| Formula | Space group | Functional | Result |
|---|---|---|---|
| orthorhombic AlLa$_2$Si | Pmc2$_1$, no. 26 | PBEsol | cell volume (8 atoms) 210.8 Å³ |
| tetragonal zinc titanium nitride | I4$_1$/amd, no. 141 | r2SCAN | cell volume 158.1 Å³; number of atoms in the cell 16 |
| orthorhombic Al$_3$As$_2$P | Imm2, no. 44 | PET-OMat-S (machine-learned potential) | cell volume 271.2 Å³; number of atoms in the cell 12 |
| InGa2AlAs4 | Cm | PET-MAD-S 1.6 (machine-learned potential) | cell volume 387.5 Å³; number of formula units Z 2 |
| Ti30WMo6N39 | P-31m | r2SCAN | cell volume (Z = 1) 737.2 Å³ |
| tetragonal Cu$_3$Pt | I4/mmm, no. 139 | revTPSS | cell volume 98.68 Å³; number of atoms in the cell 8; volume per atom 12.33 Å³ |
| Ag2CaSiSSe3 | Cm | PET-OMat-S (machine-learned potential) | cell volume 418.0 Å³; number of formula units Z 2; volume per atom 26.13 Å³ |
| hexagonal LaPt$_4$Zn | P$\bar{6}$m2, no. 187 | SG4 | cell volume (6 atoms) 108.1 Å³ |
| K5CuSe3 | P-62m | revPBE+D3(BJ) | cell volume 302.3 Å³; number of formula units Z 1 |
| trigonal Bi$_2$CaMg$_2$ | P$\bar{3}$m1, no. 164 | PBEsol | cell volume (5 atoms) 147.3 Å³ |
| trigonal AlW$_2$ | P$\bar{3}$m1, no. 164 | r2SCAN | cell volume (Z = 1) 46.47 Å³ |
| trigonal AgAs$_2$CdLa | P3m1, no. 156 | r2SCAN+rVV10 | cell volume (Z = 1) 119.8 Å³ |